First-principles data

With r²SCAN, we obtain for tetragonal Pd4Pt15Ag (space group P4/mmm, no. 123) a N_4d(EF) of Pd in states/(eV·Pd atom) of 1.80, a N_5d(EF) of Pt in states/(eV·Pt atom) of 1.55 and a N_4d(EF) of Ag in states/(eV·Ag atom) of 0.17.

With r²SCAN, we obtain for a (10-2) slab of monoclinic CaP4 (space group P21/c, no. 14) (P termination above P and Ca) a specific surface energy of 0.7 J/m^2.

Calculations on the (201) surface of Ca3MgO4 (space group Cmmm) with r²SCAN yield a surface ionization potential of 4.3 eV.

With r²SCAN, we obtain for trigonal Sr2RhGa6 (space group P-3m1, no. 164) a shortest Rh–Ga bond length of 2.59 Å and a shortest Sr–Ga bond length of 3.16 Å.

With r²SCAN, we obtain for Eu3Au2 (space group R-3) a size of the spin moment per europium atom with spin-orbit interaction included of 6.86 μ_B and a total spin moment (SOC included) of 22.07 μB per formula unit.

With r2SCAN shifted to the HSE06 gap, we obtain for PbAl2Sb2O7 (space group R32) a photon energy at which the direct absorption coefficient reaches 1 μm⁻¹ of 4.62 eV, a calculated onset energy in excess of the band gap Eg of 0.81 eV, a photon energy at which the direct absorption coefficient reaches 10 μm⁻¹ of 4.62 eV, an absorption coefficient at 589 nm from direct transitions of 0.00 per μm and a photovoltaic efficiency limit of a 0.5 μm film from direct optical transitions of 0.0 %.

Calculations on NaScGe2O6 (space group C2/c) with BEEF-vdW yield a calculated energy band gap of 4.0 eV.

Calculations on orthorhombic EuMnOSe (space group Cmc21, no. 36) with r2SCAN+U yield a Weiss temperature of -164 K.

With r²SCAN, we obtain for silver incorporated on the indium sublattice (site 1 of 4) in tetragonal CaY2In9 (space group P4/mmm, no. 123) (site fraction 1/18) a substitutional energy of 0.2 eV.

Calculations on amorphous Hf0.52Ta0.48O2.24 with r2SCAN+rVV10 (remark: a learned potential made the glass) yield a Born effective charge averaged over Hf atoms of 5.19 e, a Born effective charge averaged over O atoms of -2.51 e and a Born effective charge averaged over Ta atoms of 6.12 e.

Calculations on monoclinic C6H11NO3S (space group C2, no. 5) with r2SCAN+rVV10 yield an E_form of -0.4 eV atom⁻¹.

With r2SCAN+U+rVV10 shifted to the HSE06 gap, we obtain for tetragonal Tl2HgVCl6 (space group I4/m, no. 87) a calculated onset energy in excess of the band gap Eg of 0.27 eV, a photon energy at which the direct absorption coefficient reaches 10 μm⁻¹ of 2.41 eV, an absorption coefficient at 589 nm from direct transitions of 1.3 per μm and a photovoltaic efficiency limit of a 0.5 μm film from direct optical transitions of 13.4 %.